Calculated properties

Formula & Symmetry & Functional & Result \\
\hline
CrNiIr$_{2}$ & No. 47 & r2SCAN meta-GGA & resistivity times mean free path along worst axis 8.62 ×10⁻¹⁶ Ω m²; spin polarisation of current -3 % \\
CrU$_{2}$Se$_{6}$ & No. 14 & r2SCAN meta-GGA & resistivity times mean free path along worst axis 136 ×10⁻¹⁶ Ω m²; spin polarisation of current 34 % \\
MgFeRh$_{2}$ & No. 123 & r2SCAN meta-GGA & resistivity times mean free path along worst axis 23.7 ×10⁻¹⁶ Ω m²; spin polarisation of current 27 % \\
FePt2Au & R-3m & r2SCAN meta-GGA & resistivity times mean free path along worst axis 22.3 ×10⁻¹⁶ Ω m² \\
Ca$_{2}$Ag$_{3}$InAl$_{4}$ & No. 115 & r2SCAN meta-GGA & resistivity times mean free path along worst axis 17.0 ×10⁻¹⁶ Ω m² \\
Ba$_{3}$Rh$_{8}$B$_{6}$ & No. 69 & r2SCAN meta-GGA & resistivity times mean free path along worst axis 31.4 ×10⁻¹⁶ Ω m² \\
Rb4NaF6 & R-3c & r2SCAN meta-GGA & resistivity times mean free path along worst axis 169 ×10⁻¹⁶ Ω m²; spin polarisation of current -100 % \\
YbZnIn & No. 194 & r2SCAN meta-GGA & resistivity times mean free path along worst axis 15.9 ×10⁻¹⁶ Ω m² \\
MgZr$_{4}$Ru$_{5}$ & No. 123 & r2SCAN meta-GGA & resistivity times mean free path along worst axis 16.8 ×10⁻¹⁶ Ω m² \\
Hf$_{2}$IrCu & No. 123 & r2SCAN meta-GGA & resistivity times mean free path along worst axis 13.6 ×10⁻¹⁶ Ω m² \\
Ca$_{4}$YPd$_{5}$ & No. 123 & r2SCAN meta-GGA & resistivity times mean free path along worst axis 20.0 ×10⁻¹⁶ Ω m² \\
Pd$_{6}$AgZn & No. 123 & r2SCAN meta-GGA & resistivity times mean free path along worst axis 7.53 ×10⁻¹⁶ Ω m² \\
Ca$_{2}$AuSb & No. 123 & r²SCAN+rVV10 & resistivity times mean free path along worst axis 68.8 ×10⁻¹⁶ Ω m² \\
LaGe$_{3}$ & No. 194 & r2SCAN meta-GGA & resistivity times mean free path along worst axis 25.5 ×10⁻¹⁶ Ω m² \\
Ag2GeSbSe4 & Pmn21 & r²SCAN+rVV10 & resistivity times mean free path along worst axis 22.5 ×10⁻¹⁶ Ω m² \\
CaPd$_{2}$SiAs & No. 107 & r2SCAN meta-GGA & resistivity times mean free path along worst axis 18.3 ×10⁻¹⁶ Ω m² \\
Ac$_{3}$As$_{2}$Se & No. 71 & r²SCAN+rVV10 & resistivity times mean free path along worst axis 31.4 ×10⁻¹⁶ Ω m² \\
TiV$_{3}$Ga$_{2}$C$_{2}$ & No. 156 & r2SCAN meta-GGA & resistivity times mean free path along worst axis 33.0 ×10⁻¹⁶ Ω m² \\
TiNbAl & No. 62 & r2SCAN meta-GGA & resistivity times mean free path along worst axis 23.4 ×10⁻¹⁶ Ω m² \\
Zr3Rh4Cu & Pmmm & r2SCAN meta-GGA & resistivity times mean free path along worst axis 23.5 ×10⁻¹⁶ Ω m² \\
Sc$_{3}$HfCu$_{2}$ & No. 123 & r2SCAN meta-GGA & resistivity times mean free path along worst axis 28.2 ×10⁻¹⁶ Ω m² \\
Ca$_{3}$Cu$_{2}$Sn$_{4}$ & No. 12 & r2SCAN meta-GGA & resistivity times mean free path along worst axis 53.6 ×10⁻¹⁶ Ω m² \\
ScNiP & No. 62 & r2SCAN meta-GGA & resistivity times mean free path along worst axis 439 ×10⁻¹⁶ Ω m² \\
Ca2Pd5P2 & P4/mmm & r2SCAN meta-GGA & resistivity times mean free path along worst axis 30.2 ×10⁻¹⁶ Ω m² \\
IrZn$_{2}$ & No. 123 & r2SCAN meta-GGA & resistivity times mean free path along worst axis 16.1 ×10⁻¹⁶ Ω m² \\
Mg5Au2In4 & Pbam & r2SCAN meta-GGA & resistivity times mean free path along worst axis 16.4 ×10⁻¹⁶ Ω m² \\
Hf$_{6}$Co$_{2}$Pt & No. 71 & r2SCAN meta-GGA & resistivity times mean free path along worst axis 39.5 ×10⁻¹⁶ Ω m² \\
TaFeNiPt & No. 47 & r2SCAN meta-GGA & resistivity times mean free path along worst axis 25.1 ×10⁻¹⁶ Ω m² \\
La$_{3}$Ag$_{9}$Al$_{2}$ & No. 71 & r2SCAN meta-GGA & resistivity times mean free path along worst axis 28.9 ×10⁻¹⁶ Ω m² \\
LaYCo$_{4}$P$_{4}$ & No. 123 & r2SCAN meta-GGA & resistivity times mean free path along worst axis 15.0 ×10⁻¹⁶ Ω m²; spin polarisation of current 20 % \\
CuSb & P63/mmc & r2SCAN meta-GGA & resistivity times mean free path along worst axis 9.22 ×10⁻¹⁶ Ω m² \\
CoVS2 & Pnma & r2SCAN meta-GGA & resistivity times mean free path along worst axis 323 ×10⁻¹⁶ Ω m²; spin polarisation of current 54 % \\